[r²SCAN+U] CuNi2AsO6 (P1): mean atoms-in-molecules (AIM) basin volume for Cu = 9.0 Å³, mean atoms-in-molecules (AIM) basin volume for Ni = 8.1 Å³, mean atoms-in-molecules (AIM) basin volume for As = 6.0 Å³, mean atoms-in-molecules (AIM) basin volume for O = 10.8 Å³
[r²SCAN+rVV10] C24H22CuN4O8 (P-1): mean atoms-in-molecules (AIM) basin volume for N = 13.2 Å³, mean atoms-in-molecules (AIM) basin volume for H = 5.6 Å³, mean atoms-in-molecules (AIM) basin volume for Cu = 12.5 Å³, mean atoms-in-molecules (AIM) basin volume for C = 9.5 Å³, mean atoms-in-molecules (AIM) basin volume for O = 17.0 Å³
[r²SCAN+rVV10] La3IrTe2 (Fddd): mean atoms-in-molecules (AIM) basin volume for La = 23.5 Å³, mean atoms-in-molecules (AIM) basin volume for Ir = 35.3 Å³, mean atoms-in-molecules (AIM) basin volume for Te = 42.2 Å³
[r²SCAN+U] potassium iron fluoride (K3Fe5F15) (Pbam): mean atoms-in-molecules (AIM) basin volume for K = 19.0 Å³, mean atoms-in-molecules (AIM) basin volume for Fe = 8.6 Å³, mean atoms-in-molecules (AIM) basin volume for F = 14.7 Å³
[r2SCAN] Hf3Ru2Pt (P4/mmm): mean atoms-in-molecules (AIM) basin volume for Hf = 12.9 Å³, mean atoms-in-molecules (AIM) basin volume for Ru = 21.1 Å³, mean atoms-in-molecules (AIM) basin volume for Pt = 22.9 Å³
[r2SCAN] calcium magnesium zinc silicide (Ca2MgZn3Si4) (P-4m2): mean atoms-in-molecules (AIM) basin volume for Ca = 14.2 Å³, mean atoms-in-molecules (AIM) basin volume for Mg = 6.0 Å³, mean atoms-in-molecules (AIM) basin volume for Zn = 17.0 Å³, mean atoms-in-molecules (AIM) basin volume for Si = 25.4 Å³
[r²SCAN+U] Li2CoOF3 (P41): mean atoms-in-molecules (AIM) basin volume for Li = 3.0 Å³, mean atoms-in-molecules (AIM) basin volume for Co = 7.7 Å³, mean atoms-in-molecules (AIM) basin volume for O = 14.3 Å³, mean atoms-in-molecules (AIM) basin volume for F = 14.3 Å³
[r²SCAN+rVV10] palladium bismuth selenide (Pd5BiSe2) (I4/mmm): mean atoms-in-molecules (AIM) basin volume for Pd = 17.3 Å³, mean atoms-in-molecules (AIM) basin volume for Bi = 18.6 Å³, mean atoms-in-molecules (AIM) basin volume for Se = 23.0 Å³
[r2SCAN] lanthanum nickel indium antimonide (La2Ni4InSb3) (P-4m2): mean atoms-in-molecules (AIM) basin volume for La = 22.1 Å³, mean atoms-in-molecules (AIM) basin volume for Ni = 15.7 Å³, mean atoms-in-molecules (AIM) basin volume for In = 20.3 Å³, mean atoms-in-molecules (AIM) basin volume for Sb = 24.6 Å³
[r²SCAN+rVV10] C14H10Cl2Cu2N4 (P21/c): mean atoms-in-molecules (AIM) basin volume for Cu = 13.6 Å³, mean atoms-in-molecules (AIM) basin volume for C = 10.2 Å³, mean atoms-in-molecules (AIM) basin volume for N = 11.7 Å³, mean atoms-in-molecules (AIM) basin volume for H = 6.2 Å³, mean atoms-in-molecules (AIM) basin volume for Cl = 30.9 Å³
[r2SCAN] titanium nickel silicide (TiNi15Si4) (P4/mmm): mean atoms-in-molecules (AIM) basin volume for Ti = 8.6 Å³, mean atoms-in-molecules (AIM) basin volume for Ni = 10.7 Å³, mean atoms-in-molecules (AIM) basin volume for Si = 10.8 Å³
[r2SCAN] intermetallic Sc2HfCo3 (P4/mmm): mean atoms-in-molecules (AIM) basin volume for Sc = 10.8 Å³, mean atoms-in-molecules (AIM) basin volume for Hf = 13.9 Å³, mean atoms-in-molecules (AIM) basin volume for Co = 19.4 Å³